Within rev-vdW-DF2, LuSc2S4 (C2/m) is found to have a density of states within about 0.2 eV of the Fermi energy of 0.306 states/eV per atom.